Simulation summary

When Pt₂CuAl in P4/mmm, No. 123 is calculated with r²SCAN, the cell volume (4 atoms) is 55.00 Å³.
When HfZr₂Se₆ in P-31m, No. 162 is calculated with r²SCAN+rVV10, the volume of the unit cell is 229.4 Å³, the number of atoms in the cell is 9 and the volume per atom is 25.49 Å³.
We ran HSE on CoPb₂ in C2/m, No. 12 (remark: doubtful: it relaxed to a cell whose proportions differ from the given one's by over 8%) and found that its conventional cell volume (Z = 4) is 292.2 Å³.
We ran r²SCAN on AgMg2F5 in Cmcm and found that its volume of the conventional unit cell (32 atoms) is 395.5 Å³ and its volume per atom is 12.36 Å³.
We ran r²SCAN+rVV10 on C₂₄H₁₆CoN₁₀Se₂ in P-1, No. 2 and found that its conventional cell volume is 581.9 Å³ and its number of atoms in the cell is 53.
We ran r²SCAN on K₂SnTe₃O₁₂ in R-3m, No. 166 and found that its volume of the unit cell (hexagonal axes, Z = 3) is 791.1 Å³.
When BaSr₃SiGe₃ in Pmm2, No. 25 is calculated with GGA-PBEsol, the volume of the unit cell is 228.4 Å³ and the number of formula units Z is 1.
When La₂YFe₂RuSi₆ in C2/m, No. 12 is calculated with SG4, the unit-cell volume is 419.9 Å³, the number of formula units Z is 2 and the volume per atom is 17.50 Å³.
We ran GGA-PBE on FeGeSi₃ in Pnma, No. 62 and found that its unit cell volume is 306.4 Å³, its number of formula units Z is 4 and its volume per atom is 15.32 Å³.
We ran GGA-PBE on YAs in I4/mmm and found that its cell volume (Z = 2) is 98.87 Å³.
We ran DFT-LDA on TiTaAl₂ in P2/m, No. 10 and found that its unit cell volume (4 atoms) is 64.37 Å³.
We ran DFT-LDA on VNi₂Si₃ in P-4m2, No. 115 and found that its unit cell volume (6 atoms) is 77.42 Å³.